hexagonal MgLu2 (P63/mmc, hexagonal) / SevenNet-0 (machine-learned potential) / unit-cell volume (6 atoms) 164.9 Å³ / volume per atom 27.48 Å³